We ran r2SCAN+rVV10 on the neutral Hf vacancy in Rh3HfB in Pm-3m, No. 221 (35-atom cell, chemical potentials of the pure elements) and found that its defect formation energy is 4.92 eV. When the neutral Co vacancy (4-fold site) in Co7Ti4Ge6 in Im-3m, No. 229 (34-atom cell, chemical potentials of the pure elements) is calculated with hybrid DFT (HSE06) (remark: doubtful: it includes the strain energy of another functional's geometry), the defect formation energy is 1.11 eV.